DFT results

formula & symmetry & case & theory & result \\
\hline
ZrWMo2 & Fm-3m & - & DFT-PBEsol & lowest q = 0 optical phonon frequency ν_opt (minus sign if imaginary) 178.7 1/cm; λ 0.344; mean free path of electrons at room temperature 10.81 nm \\
ZrSrN2 & R-3m, #166 & point defect V_Sr[0] & DFT (r2SCAN) & vacancy-induced change in total magnetic moment 0.00 Bohr magnetons \\